Calculated properties

Formula, Symmetry, Theory, Result
CdIrLi2, I4/mmm, PET-OMat-S (machine-learned potential), volume of the unit cell 119.4 Å³; number of formula units Z 2
TiV2NbO8, Pm, PW91, volume of the conventional unit cell 199.8 Å³; number of formula units Z 1
gamma-TiCu, P4/nmm, DFT (r2SCAN), unit cell volume (4 atoms) 56.41 Å³; volume per atom 14.10 Å³
orthorhombic Er2FeBC, Pnma, DFT (PBE), cell volume 310.4 Å³; number of atoms in the cell 20
trigonal AlGa3O4F4, P3m1, vdW-DF3-opt2, unit cell volume 138.9 Å³; number of atoms in the cell 12
La2Ir5PbB2, P4/mbm, DFT (r2SCAN), volume of the unit cell (Z = 2) 330.4 Å³
monoclinic Ba4SbI2Cl3, Cm, DFT (r2SCAN), unit cell volume 884.7 Å³; number of formula units Z 2; volume per atom 44.24 Å³
orthorhombic GeC7, Amm2, GFN1-xTB (tight binding), unit-cell volume 115.3 Å³; number of formula units Z 2
cubic Tl3AsO4, P-43m, DFT (r2SCAN), conventional cell volume (Z = 1) 168.2 Å³
orthorhombic BaCo2O4, Imm2, r2SCAN+U, unit-cell volume 441.0 Å³; number of atoms in the cell 28
InGaAlAs3, Cc, r2SCAN+D3(BJ)-ATM, volume of the unit cell 582.3 Å³; number of atoms in the cell 24; volume per atom 24.26 Å³
CuNiTe2, R-3m, vdW-DF, "unit cell volume (hexagonal axes, 12 atoms) 264.2 Å³"
trigonal Hf4ZrS6Se4, P3m1, PET-MAD-S 1.6+D3(BJ) (machine-learned potential), cell volume (15 atoms) 352.3 Å³
trigonal SnGe9Si6, P3m1, GFN1-xTB (tight binding), unit cell volume 380.1 Å³; number of formula units Z 1
Ni5Ge3, C2/c, TPSS, unit cell volume 388.3 Å³; number of atoms in the cell 32
rhombohedral Sn3GeC10, R3m, PET-MAD-S 1.6 (machine-learned potential), unit cell volume (hexagonal axes) 471.8 Å³; number of atoms in the cell 42
trigonal Ti3Zn2Ga, P-3m1, BEEF-vdW, volume of the unit cell (Z = 1) 94.51 Å³; volume per atom 15.75 Å³
fluorite-type CoSi2, -, GFN1-xTB (tight binding), conventional cell volume (Z = 4) 164.1 Å³
triclinic CoGaNbO6, P-1, r2SCAN+U, unit cell volume (Z = 8) 709.9 Å³
monoclinic BiCrBPTe6, P2_1, r2SCAN+rVV10, cell volume V 2235 Å³; number of atoms in the cell 80; volume per atom 27.94 Å³
CSbO3, R-3m, r2SCAN+D3(BJ), unit cell volume (hexagonal axes) 385.3 Å³; number of atoms in the cell 30; volume per atom 12.84 Å³
rhombohedral GaInN2, R-3m, PET-MAD-S 1.6 (machine-learned potential), unit cell volume (hexagonal axes) 131.8 Å³; number of atoms in the cell 12
tetragonal Ti3IrO8, P-42_1m, r2SCAN+U, unit cell volume (Z = 2) 253.7 Å³
tetragonal HfRhNiZn, I-4m2, mBEEF, conventional cell volume 113.7 Å³; number of atoms in the cell 8